Simulation summary

r2SCAN+rVV10 predicts that Ga2MgTe4 [R-3m] has a CV,m at 50 K of 75.6 J/(mol K), a CV,m at 100 K of 126.7 J/(mol K), a CV,m at 200 K of 158.9 J/(mol K), a CV,m at 298 K of 167.3 J/(mol K), a CV,m at 600 K of 172.9 J/(mol K) and a CV,m at 1000 K of 173.6 J/(mol K).

r2SCAN predicts that Y6Pt13Ga4 [Im-3m] has an E_above_hull of 0.0 meV atom⁻¹, a cohesive energy (E_coh) of 5.95 eV atom⁻¹, a total density of states (TDOS) at EF of 0.27 per eV per atom, a Sommerfeld constant without mass enhancement of 14.7 mJ/(mol K²), a ρ of 12.98 g/cm³ and an energy of formation including the spin-orbit interaction of -1.145 eV atom⁻¹.

r2SCAN+rVV10 predicts that NiLa6Sb2 [P-62m] has an E_above_hull of 38 meV atom⁻¹, a cohesive energy (E_coh) of 4.74 eV atom⁻¹, a total density of states (TDOS) at EF of 0.83 per eV per atom, a Sommerfeld constant without mass enhancement of 17.55 mJ/(mol K²), a ρ of 6.83 g/cm³ and an energy of formation including the spin-orbit interaction of -0.760 eV atom⁻¹.

r2SCAN+rVV10 predicts that Ni2PTe2 [P63/mmc] has an E_above_hull of 79 meV atom⁻¹, a cohesive energy (E_coh) of 3.94 eV atom⁻¹, a total density of states (TDOS) at EF of 0.50 per eV per atom, a Sommerfeld constant without mass enhancement of 5.85 mJ/(mol K²), a ρ of 6.85 g/cm³ and an energy of formation including the spin-orbit interaction of -0.267 eV atom⁻¹.

r2SCAN gives NiMn3 [P63/mmc] a phonon contribution to the entropy (T = 50 K) of 6.8 J/(mol K), a phonon contribution to the entropy (T = 100 K) of 32.8 J/(mol K), a phonon contribution to the entropy (T = 200 K) of 83.6 J/(mol K), a phonon contribution to the entropy (T = 298 K) of 119.2 J/(mol K), a phonon contribution to the entropy (T = 600 K) of 186.4 J/(mol K) and a phonon contribution to the entropy (T = 1000 K) of 236.8 J/(mol K).

r2SCAN gives OsNa5O6 [C2/m] a phonon contribution to the entropy (T = 50 K) of 16 J/(mol K), a phonon contribution to the entropy (T = 100 K) of 60 J/(mol K), a phonon contribution to the entropy (T = 200 K) of 163 J/(mol K), a phonon contribution to the entropy (T = 298 K) of 251 J/(mol K), a phonon contribution to the entropy (T = 600 K) of 437 J/(mol K) and a phonon contribution to the entropy (T = 1000 K) of 583 J/(mol K).

r2SCAN predicts that Fe3CoP2 [Pmc21] has an E_above_hull of 75 meV atom⁻¹, a cohesive energy (E_coh) of 4.55 eV atom⁻¹, a total density of states (TDOS) at EF of 0.18 per eV per atom, a Sommerfeld constant without mass enhancement of 2.58 mJ/(mol K²) and a ρ of 7.30 g/cm³.

r2SCAN gives Ga2CoZr6 [P-62m] an E_above_hull of 11 meV atom⁻¹, a cohesive energy (E_coh) of 5.36 eV atom⁻¹, a total density of states (TDOS) at EF of 0.95 per eV per atom, a Sommerfeld constant without mass enhancement of 20.16 mJ/(mol K²) and a ρ of 6.94 g/cm³.

r2SCAN gives ordered Ba1.5Sr1.5Ga2 [Amm2] an E_above_hull of 63 meV atom⁻¹, a cohesive energy (E_coh) of 2.63 eV atom⁻¹, a total density of states (TDOS) at EF of 0.59 per eV per atom, a Sommerfeld constant without mass enhancement of 6.90 mJ/(mol K²) and a ρ of 4.27 g/cm³.

r2SCAN, harmonic, at constant volume predicts that Ag4SiO4 (silver orthosilicate) [P42/n] has a r²SCAN-calculated harmonic lattice heat capacity Cv at 298 K of 177.3 J/(mol K).

r2SCAN predicts that Pt5Al [C2/m] has an E_above_hull of 42 meV atom⁻¹, a cohesive energy (E_coh) of 5.79 eV atom⁻¹, a total density of states (TDOS) at EF of 0.82 per eV per atom, a Sommerfeld constant without mass enhancement of 11.58 mJ/(mol K²), a ρ of 18.51 g/cm³ and an energy of formation including the spin-orbit interaction of -0.437 eV atom⁻¹.

r2SCAN predicts that trigonal barium disilicide (BaSi2) [P-3m1] has an αV/3 (300 K) of 10.21 10⁻⁶/K, a mean Gruneisen parameter ⟨γ⟩ (300 K) of 1.105, a constant-pressure heat capacity (Cp) at room temperature of 69.45 J/(mol K) and an absolute entropy at 298.15 K of 94.74 J/(mol K). In the lab, BaSi2 (Pnma) shows a linear thermal expansion coefficient of 8.2 10⁻⁶/K (293 to 923 K).